| formula | symmetry | theory | result | measured |
|---|---|---|---|---|
| Pr2Si4N7 | F-43m | DFT (PBE) | calculated density 4.94 g/cm³; signed distance to the hull of all other phases (positive above) 289 meV/atom; DOS at E$_F$ 0.17 per eV per atom | - |
| indium arsenide | I$\bar{4}$2d | DFT (PBE) | calculated density 6.42 g/cm³; signed distance to the hull of all other phases (positive above) 249 meV/atom; E$_{coh}$ per atom 2.64 eV atom⁻¹; DOS at E$_F$ 0.41 per eV per atom | InAs (cubic -43m, F-43m): density 5672 kg/m³, or 5.672 g/cm³; InAs (zinc blende, F-43m): cohesive energy 549 kJ/mol, or 2.85 eV per atom |
| manganese telluride | Cm | r2SCAN meta-GGA | calculated density 5.26 g/cm³; E$_{coh}$ per atom 3.27 eV atom⁻¹ | MnTe (P63/mmc): cohesive energy 585 kJ/mol (heats of formation); MnTe (hexagonal, P63/mmc): density 6.2 g/cm³ |
| Cu3Co4MnO12 | Im-3 | r2SCAN meta-GGA | calculated density 6.43 g/cm³; E$_{coh}$ per atom 4.47 eV atom⁻¹; DOS at E$_F$ 0.396 per eV per atom | - |